compound; space group; functional; remark; result
WCr22C6; Fm-3m, no. 225; DFT-r2SCAN; -; "site magnetic moment (max.) 2.30 Bohr magnetons; magnetic polarization J 0.00 T; abs(P(EF)) 0.00 %"
BaNiTiO4; P1, no. 1; r²SCAN+U; -; "site magnetic moment (max.) 1.67 Bohr magnetons; magnetic polarization J 0.00 T; FM stabilisation energy against the most favourable competing order -96 meV per magnetic atom"
Ni2MoO5; P-1, no. 2; r²SCAN+U; -; "site magnetic moment (max.) 1.65 Bohr magnetons; magnetic polarization J 0.00 T; FM stabilisation energy against the most favourable competing order -16 meV per magnetic atom"
Mn5Ge; Cmmm, no. 65; DFT-r2SCAN; the magnetic order is undecided; "site magnetic moment (max.) 3.88 Bohr magnetons; magnetic polarization J 0.00 T; abs(P(EF)) 0.00 %"
BaCoP2O7; P-1, no. 2; r²SCAN+U; -; "site magnetic moment (max.) 2.59 Bohr magnetons; magnetic polarization J 0.00 T; FM stabilisation energy against the most favourable competing order -3 meV per magnetic atom"
Ti2VW; Fm-3m, no. 225; DFT-r2SCAN; -; "site magnetic moment (max.) 1.97 Bohr magnetons; magnetic polarization J 0.54 T; abs(P(EF)) 1 %; FM stabilisation energy against the most favourable competing order 24 meV per magnetic atom"
GdAg8Hg15ZnB7Se32; P1; r²SCAN+rVV10; the magnetic order is undecided; "site magnetic moment (max.) 6.98 Bohr magnetons; magnetic polarization J 0.05 T; FM stabilisation energy against the most favourable competing order 0.0 meV per magnetic atom"
Y3MnO6; P21/c; r²SCAN+U; -; "site magnetic moment (max.) 3.37 Bohr magnetons; magnetic polarization J 0.00 T; FM stabilisation energy against the most favourable competing order -1 meV per magnetic atom"
Sr32HfV7N32; P1; HSEsol; the magnetic order is undecided; "site magnetic moment (max.) 0.03 Bohr magnetons; magnetic polarization J 0.01 T"
PaTe2; P-3m1; r²SCAN+rVV10; the magnetic order is undecided; "site magnetic moment (max.) 1.02 Bohr magnetons; magnetic polarization J 0.00 T; FM stabilisation energy against the most favourable competing order -1 meV per magnetic atom"
YVI5; P2/c, no. 13; r²SCAN+U+rVV10; the magnetic order is undecided; "site magnetic moment (max.) 2.71 Bohr magnetons; magnetic polarization J 0.00 T; FM stabilisation energy against the most favourable competing order 0.0 meV per magnetic atom"
Mn2AlGe2; P6_3/mmc, no. 194; DFT-r2SCAN; -; "site magnetic moment (max.) 3.35 Bohr magnetons; magnetic polarization J 0.00 T; abs(P(EF)) 0.00 %; FM stabilisation energy against the most favourable competing order -28 meV per magnetic atom"